## Sr2MgTeO6 in C2/m, monoclinic, Mg-on-Te antisite (Mg_{Te})
r²SCAN with HSE06 band edges results
remark: further charges may be stable
zero-phonon line (ZPL) for electron capture at q = -1: 2.66 eV
relaxation energy for electron capture in charge state -1: 0.77 eV
mean phonon energy Eph for capture of an electron by the -1 charge state: 47 meV
Huang–Rhys factor (lower bound) for electron capture in the -1 charge state: 16.4
classical electron capture barrier for charge state -1: 1.16 eV
emission peak energy for radiative electron capture in charge state -1: 1.89 eV

## MoBr4 in Cmc2_1, orthorhombic
r²SCAN+U+rVV10 results
shortest Mo–Br bond length: 2.48 Å

## LaAsO4 in P2_1/c, monoclinic
r²SCAN+rVV10 results
net spin moment: 0.00 μB/atom

## amorphous Ti–Ta–O (18.7 at.% Ti, 12.5 at.% Ta and 68.8 at.% O)
r²SCAN+rVV10 results
remark: a learned potential made the glass
mass density: 5.652 g/cm^3
Young's modulus: 98.2 GPa
average cation coordination number: 5.56
mean bond length ⟨d⟩: 1.943 Å
formation energy: -3.16 eV/atom

## YAu3 in Pmmn, orthorhombic, (100) surface plane, YAu3 termination above YAu3
DFT-r2SCAN results
isotropic surface stress f (tensile positive): 2.2 N/m

## SrPd3Ge2 in Imma, orthorhombic
DFT-r2SCAN results
volume-normalized absorption cross section of a small nanosphere in water (400–700 nm): 20 μm²/μm³
volume-normalized absorption cross section of a small nanosphere in water (700–1350 nm): 8.6 μm²/μm³

## TiMnAuP in Amm2, orthorhombic
r²SCAN+rVV10 results
largest site-resolved magnetic moment: 3.73 μ_B
μ_0M_s: 0.00 T
magnitude of the spin polarization at the Fermi level: 0.00 %
energy advantage of parallel spin alignment over the best alternative arrangement: -10 meV per magnetic atom

## ZrCo6Zn5 in Cmmm, orthorhombic
DFT-r2SCAN results
average QTAIM charge of Zr: 1.41 e
average QTAIM charge of Co: -0.27 e
average QTAIM charge of Zn: 0.04 e

## CuZnAl4 in I4_1/amd, tetragonal
DFT-r2SCAN results
main component Vzz of the EFG tensor at Cu: 0.01 ×10²¹ V/m²
main component Vzz of the EFG tensor at Zn: 0.18 ×10²¹ V/m²
EFG asymmetry parameter η at the Zn site: 0.00
magnitude of CQ(Zn): 0.541 MHz
highest Zn NQR frequency: 0.162 MHz
main component Vzz of the EFG tensor at Al: -0.69 ×10²¹ V/m²

## MgGeTeO6 in P-31c, trigonal, Mg vacancy (V_{Mg})
r²SCAN with HSE06 band edges results
unpaired electron number in the q = -1 state: 1
unpaired electron number in the q = -2 state: 0.00

## α-quartz SiO2 in P3_221, trigonal, Si-site Hf neighboring interstitial O (Hf_{Si}–O_{i})
DFT-HSE06 results
remark: Hf_Si–O_i(+1) is lower with its parts further apart
binding energy Eb ((Hf_{Si}–O_{i})^{+} formed from Hf_{Si}^{0} + O_{i}^{+}, positive = bound): 0.63 eV

## Hf2CrIr2CuGa2 in P-4m2
DFT-PBEsol results
ΔHf: -0.53 eV/atom

## Na3NdHo2Se6 in C2/m, monoclinic
r²SCAN+rVV10 shifted to the HSE06 gap results
index of refraction at 589 nm for light polarized perpendicular to the ab-plane: 2.41
a-axis refractive index at 589 nm: 2.59
refractive index along the b axis at 589 nm: 2.59

## SrCu3Ru4O12 in Im-3, cubic
DFT-r2SCAN results
largest site-resolved magnetic moment: 0.94 μ_B
μ_0M_s: 0.28 T
magnitude of the spin polarization at the Fermi level: 100 %

## LiLaHf2N4 in Cmcm, orthorhombic
DFT-r2SCAN results
number of electrons in occupied 5d states per La atom: 1.4
centroid of the occupied La 5d PDOS (E_VBM = 0): -2.56 eV
number of electrons in occupied 4f states per La atom: 0.2
centroid of the occupied La 4f PDOS (E_VBM = 0): -1.61 eV
number of electrons in occupied 5d states per Hf atom: 2.0
centroid of the occupied Hf 5d PDOS (E_VBM = 0): -3.01 eV

## BeZnAsI in P2_1/m, monoclinic, (001) surface plane
HSE06, as a correction to r²SCAN+rVV10 results
E_vac − E_VBM (HSE06): 5.52 eV
surface electron affinity χ calculated with HSE06: 3.31 eV

## Hf4Ir3Au in Pm, monoclinic
DFT-HSE06 results
cell volume per atom: 18.3 Å^3/atom

## diamond cubic Si in Fd-3m, cubic, substitutional C atom neighboring interstitial Cr (C_{Si}–Cr_{i})
DFT-r2SCAN results
(+/0) defect level above the top of the valence band: 0.28 eV

## CaPdBi3 in Amm2
r²SCAN+rVV10 results
shortest Pd–Bi bond length: 2.80 Å
shortest Ca–Pd bond length: 3.13 Å

## SrZn2Al2 in I4/mmm, tetragonal, (100) surface plane, 6.3-Å-thick slab
DFT-r2SCAN results
remark: doubtful
density of electronic states g(E) within roughly 0.2 eV on either side of the Fermi level: 0.596 states/eV per atom

## Ca4AsI5 in C2/m, monoclinic
r²SCAN+rVV10 results
energy above the convex hull: 8 meV atom⁻¹
cohesive energy: 3.70 eV/atom
ρ: 4.04 g/cm^3
energy of formation including the spin-orbit interaction: -1.768 eV/atom

## KxNa1−xNbO3 (x = 0.5)/NaxAg1−xTaO3 (x = 0.5) interface, coherently strained to (001)-oriented SrTiO3
a dielectric-dependent hybrid + SOC results
VBO (K0.5Na0.5NbO3 relative to Na0.5Ag0.5TaO3): -0.474 eV
calculated bandgap of K0.5Na0.5NbO3: 3.110 eV
calculated bandgap of Na0.5Ag0.5TaO3: 3.477 eV

## Sb2AsSe2 in C2/m, monoclinic, mobile electrons
HSE06 + SOC results
thermopower at 900 K for a doping level of 1e+18 cm⁻³: -122 μV K⁻¹
thermopower at 900 K for a doping level of 1e+19 cm⁻³: -236 μV K⁻¹
thermopower at 900 K for a doping level of 1e+20 cm⁻³: -182 μV K⁻¹
thermopower at 900 K for a doping level of 1e+21 cm⁻³: -70 μV K⁻¹

## Ru2CrSn in Fm-3m
DFT-r2SCAN results
number of electrons in occupied 4d states per Ru atom: 7.5
centre of gravity of the occupied Ru 4d states with respect to the Fermi energy: -2.76 eV
number of electrons in occupied 3d states per Cr atom: 4.8
centre of gravity of the occupied Cr 3d states with respect to the Fermi energy: -2.36 eV
number of electrons in occupied 5s states per Sn atom: 1.2
centre of gravity of the occupied Sn 5s states with respect to the Fermi energy: -8.78 eV